DFT-r2SCAN gives SnPbSSe (space group R3m) a conventional cell volume (hexagonal axes, 12 atoms) of 321.1 Å³.
DFT-r2SCAN predicts that NiCo₄WNb₂ (space group Pmmm) has a conventional cell volume of 100.7 Å³ and a number of atoms in the cell of 8.
DFT-r2SCAN gives Zr₃BP (space group Cmcm) a conventional cell volume of 349.6 Å³ and a number of formula units Z of 4.
DFT-r2SCAN gives Ga₅IrRh₄ (space group P4/mmm) a conventional cell volume of 136.0 Å³, a number of atoms in the cell of 10 and a volume per atom of 13.60 Å³.
DFT-r2SCAN gives CaVTeO6 (space group P-31c) a conventional cell volume (Z = 2) of 228.2 Å³.
MACE-MPA-0 (machine-learned potential) gives CoLaPS (space group P4/nmm) a conventional cell volume of 146.1 Å³, a number of formula units Z of 2 and a volume per atom of 18.26 Å³.
SevenNet-l3i5 (machine-learned potential) predicts that NbSiC₂ (space group P6₃mc) has a conventional cell volume (Z = 2) of 99.33 Å³ and a volume per atom of 12.42 Å³.
DFT-PBEsol predicts that Mg₃P₂ (space group Pn3̄m) has a conventional cell volume of 220.8 Å³ and a number of atoms in the cell of 10.
DFT-r2SCAN predicts that La3Pd3Ga8 (space group Immm) has a conventional cell volume of 548.8 Å³, a number of formula units Z of 2 and a volume per atom of 19.60 Å³.
DFT (LDA) gives CoSbS (space group Pca21) a conventional cell volume (Z = 4) of 190.0 Å³.
DFT-PBE predicts that MoSi2-type ZnTi₂ (space group I4/mmm) has a conventional cell volume (6 atoms) of 97.92 Å³.
DFT-PBEsol gives VNb₂Se₄ (space group C2/m) (remark: not the ground state) a conventional cell volume of 263.5 Å³ and a number of atoms in the cell of 14.
SevenNet-0 (machine-learned potential) predicts that ordered CsAl₀.₅Ga₀.₅C₂O₆ (space group P1̄) has a conventional cell volume of 282.9 Å³, a number of atoms in the cell of 20 and a volume per atom of 14.15 Å³.
r2SCAN+rVV10 predicts that WTa₂O₇ (space group C2/c) has a conventional cell volume of 468.4 Å³, a number of formula units Z of 4 and a volume per atom of 11.71 Å³.
DFT-r2SCAN predicts that Ti6ZnBi2 (space group P-62m) has a conventional cell volume (Z = 1) of 169.6 Å³ and a volume per atom of 18.84 Å³.
DFT-PBE gives LaNiBC (space group P41) a conventional cell volume (Z = 4) of 231.5 Å³.
DFT-PBE predicts that rutile MgF₂ (space group P4₂/mnm) has a conventional cell volume of 67.68 Å³ and a number of formula units Z of 2.
AM05 gives rocksalt CdS (space group Fm3̄m) a conventional cell volume (8 atoms) of 159.0 Å³ and a volume per atom of 19.87 Å³.
DFT-r2SCAN gives ZnFe (space group P4/mmm) a conventional cell volume of 25.02 Å³ and a number of atoms in the cell of 2.
PET-OMat-S (machine-learned potential) predicts that HgZnSSe (space group Pmm2) has a conventional cell volume of 100.5 Å³, a number of formula units Z of 1 and a volume per atom of 25.14 Å³.
DFT-r2SCAN predicts that Sr2Ag2SeSF2 (space group P4mm) has a conventional cell volume of 156.1 Å³ and a number of atoms in the cell of 8.
HSE06+D3 gives Li₂TeI₆ (space group R3̄) a conventional cell volume (hexagonal axes, 27 atoms) of 967.9 Å³.
MACE-MPA-0 (machine-learned potential) predicts that AuYH₂O₄ (space group Pm) has a conventional cell volume of 88.52 Å³ and a number of formula units Z of 1.
DFT-PBEsol gives HgAu₂SiS₂Se₂ (space group Fmm2) a conventional cell volume (Z = 4) of 741.6 Å³.